Computed values

Compound; Symmetry; Functional; Result
tetragonal intermetallic Y3Pd5Cu2; P4/mbm; r²SCAN; "E_above_hull 42 meV atom⁻¹; cohesive energy 4.78 eV per atom; density of states at the Fermi level 0.43 per eV per atom; bare Sommerfeld coefficient 10.1 mJ/(mol K²); crystallographic density D_x 8.53 g/cm³"
tetragonal hafnium tantalum ruthenium silicide Hf2TaRu5Si2; P4/mbm; r²SCAN; "E_above_hull 0.0 meV atom⁻¹; cohesive energy 6.92 eV per atom; density of states at the Fermi level 0.35 per eV per atom; bare Sommerfeld coefficient 8.2 mJ/(mol K²); crystallographic density D_x 11.96 g/cm³; formation energy with SOC -0.770 eV per atom"
PmYU2P4; P2/m; r²SCAN; "E_above_hull 0.0 meV atom⁻¹; density of states at the Fermi level 0.32 per eV per atom; bare Sommerfeld coefficient 6.08 mJ/(mol K²); crystallographic density D_x 7.38 g/cm³; total magnetic moment μ_tot excluding 4f electrons 0.00 μB per formula unit"
hexagonal intermetallic CePt2Zn; P6_3/mmc; r²SCAN; "E_above_hull 17 meV atom⁻¹; cohesive energy 5.17 eV per atom; density of states at the Fermi level 1.19 per eV per atom; bare Sommerfeld coefficient 11.20 mJ/(mol K²); crystallographic density D_x 12.66 g/cm³; formation energy with SOC -0.938 eV per atom"
tetragonal intermetallic Y4Ag3Au; P4/mmm; r²SCAN; "E_above_hull 6 meV atom⁻¹; cohesive energy 4.04 eV per atom; density of states at the Fermi level 0.54 per eV per atom; bare Sommerfeld coefficient 10.24 mJ/(mol K²); crystallographic density D_x 7.70 g/cm³; formation energy with SOC -0.484 eV per atom"
tetragonal CaSb2P; P4mm; r²SCAN+rVV10; "E_above_hull 96 meV atom⁻¹; cohesive energy 3.39 eV per atom; density of states at the Fermi level 0.34 per eV per atom; bare Sommerfeld coefficient 3.16 mJ/(mol K²); crystallographic density D_x 4.68 g/cm³; formation energy with SOC -0.551 eV per atom"
cubic intermetallic Y6Pd13Al4; Im-3m; r²SCAN; "E_above_hull 0.0 meV atom⁻¹; cohesive energy 4.97 eV per atom; density of states at the Fermi level 0.35 per eV per atom; bare Sommerfeld coefficient 19.1 mJ/(mol K²); crystallographic density D_x 7.90 g/cm³"
tetragonal intermetallic Ni12PtGa3; P4/mmm; r²SCAN; "E_above_hull 21 meV atom⁻¹; cohesive energy 4.59 eV per atom; density of states at the Fermi level 0.82 per eV per atom; bare Sommerfeld coefficient 30.9 mJ/(mol K²); crystallographic density D_x 10.19 g/cm³; formation energy with SOC -0.217 eV per atom"
Mg2Pd6BAs; P-1; r²SCAN; "E_above_hull 96 meV atom⁻¹; cohesive energy 4.18 eV per atom; density of states at the Fermi level 0.34 per eV per atom; bare Sommerfeld coefficient 8.1 mJ/(mol K²); crystallographic density D_x 8.22 g/cm³"
orthorhombic lanthanum gold germanide LaAuGe2; Cmcm; r²SCAN; "E_above_hull 35 meV atom⁻¹; cohesive energy 4.48 eV per atom; density of states at the Fermi level 0.30 per eV per atom; bare Sommerfeld coefficient 2.80 mJ/(mol K²); crystallographic density D_x 8.96 g/cm³; formation energy with SOC -0.716 eV per atom"
tetragonal intermetallic NbPdPtAl; P4mm; r²SCAN; "E_above_hull 65 meV atom⁻¹; cohesive energy 5.70 eV per atom; density of states at the Fermi level 0.56 per eV per atom; bare Sommerfeld coefficient 5.28 mJ/(mol K²); crystallographic density D_x 11.55 g/cm³; formation energy with SOC -0.742 eV per atom"
monoclinic yttrium copper selenide Y6CuSe5; C2/m; r²SCAN; "E_above_hull 0.0 meV atom⁻¹; cohesive energy 5.20 eV per atom; density of states at the Fermi level 0.31 per eV per atom; bare Sommerfeld coefficient 8.6 mJ/(mol K²); crystallographic density D_x 5.70 g/cm³"